Computed values

With r2SCAN+rVV10, we obtain for Eu3InP3 (space group Pnma) a shear modulus of 28.6 GPa, a Young's modulus of 71.9 GPa, a Poisson ratio of 0.26, a density of 6.23 g/cm³, a hydrostatic bulk modulus of 48.8 GPa and a universal anisotropy index of 0.50. As measured, it has a density of 6.018 g/cm³ (orthorhombic, single crystal, X-ray density from lattice parameters).